Simulation summary

crystal, symmetry, case, method, remark, result
intermetallic ZrNbAl6, P4/mmm, -, r²SCAN, -, bulk modulus B0 122 GPa
hafnium bromide HfBr2, P63/mmc, -, HSE06+D3, -, enthalpy of formation -1.32 eV per atom
quartz (SiO2), P3221, "Nb-for-Si substitution, substitution level 1/9", r²SCAN0, -, computed highest occupied to lowest unoccupied eigenvalue gap 3.990 eV; M_tot per cell 1 μB
scandium gallium aluminum nitride Sc3Ga2Al2N7, R3m, -1.2% uniaxial deformation along [11-20], r²SCAN, doubtful, me* 0.44 m₀